{"formula": "In3Ga2PAs4", "sg": "Imm2, #44", "xc": "DFT (r2SCAN)", "volume of the unit cell [Å³]": 510.5, "number of atoms in the cell": 20, "volume per atom [Å³]": 25.53}